## tetragonal BeCdSn₂As₄ (space group I4̄2m)
G₀W₀@HSE06 with spin-orbit coupling results
signed inversion gap at the G0W0 level (negative when bands are inverted): 0.80 eV
energy margin of the topological classification (G0W0): 0.80 eV
lasting inversion energy from one-shot GW: 0.80 eV

## orthorhombic ZrTi₂C (space group Pmmn)
r2SCAN results
ρ: 5.29 g/cm3
formation energy with respect to competing phases: 55 meV atom⁻¹
energy of cohesion: 6.18 eV per atom
density of states at the Fermi energy: 0.64 per eV per atom

## rhombohedral Bi₆O₈S (space group R3̄)
HSE06 results
theoretical bandgap energy: 2.9 eV

## monoclinic Sr₃Ir₂Ga₄ (space group C2/m)
r2SCAN results
D(EF) with spin-orbit interaction: 0.58 per eV per atom

## GeSn2 (space group P3m1), +4.5% uniaxial strain along [0001]
GFN1-xTB (tight binding) results
lowest q = 0 optical phonon frequency ν_opt (minus sign if imaginary): 20.60 cm-1

## BaMo4O8(PO4)2 (space group I-42m), C on O's site, site 8i at 0.13 0.13 0.59
r2SCAN with HSE06 band edges results
remark: further charges may be stable
zero-phonon line (ZPL) for hole capture at q = -1: 2.26 eV
relaxation energy for hole capture in charge state -1: 0.98 eV
average vibrational quantum for hole capture by a center of charge -1: 66 meV
lower limit on the Huang–Rhys factor for hole capture by a center of charge -1: 14.8
classical energy barrier for hole capture by multiphonon emission at charge -1: 0.41 eV
PL band maximum ħω_max for radiative capture of a VBM hole in charge state -1: 1.27 eV

## Cu3VTe2Se2 (space group Cmm2), at 300 K
r2SCAN results
lattice component of thermal conductivity (κl): 6.1 W m-1 K-1
isotopically pure lattice thermal conductivity: 6.2 W m-1 K-1
lattice thermal conductivity at a grain size of 100 nm: 3.1 W m-1 K-1
lattice thermal diffusivity: 3.7 mm²/s
heat capacity at constant volume (Cv): 1.65 MJ/(m³ K)
heat-capacity-weighted anharmonic phonon linewidth as a percentage of frequency: 1.1

## orthorhombic Fe₂RhPd₂Pt (space group Pmc2₁)
r2SCAN results
theoretical bandgap energy: 0.0 eV

## SiGe(110) covered by gold(110)
r2SCAN+rVV10 results
shortest film–substrate distance: 2.36 angstrom
interface dipole potential: 0.0686 eV

## trigonal Mg₂Hg₄SSe₅ (space group P3m1)
TPSSh results
theoretical bandgap energy: 0.3 eV

## P3121 Se(10-10) on Pm-3m BaSnO3(100)
r2SCAN+rVV10 with HSE06 band edges results
ΔEv (Se relative to BaSnO₃): 1.05 eV
ΔEc (Se relative to BaSnO₃): 0.0437 eV

## Ba3Er2O5F2 (space group I4/mmm)
r2SCAN shifted to the HSE06 gap results
remark: 4f levels left out
photon energy at which the direct absorption coefficient reaches 1 μm⁻¹: 5.44 eV
theoretical absorption edge offset above Eg: 0.23 eV
photon energy at which the direct absorption coefficient reaches 10 μm⁻¹: 6.42 eV
589 nm absorption coefficient due to k-conserving transitions: 0.00 per μm
ideal solar cell efficiency η (thickness L = 0.5 μm, direct absorption): 0.0 %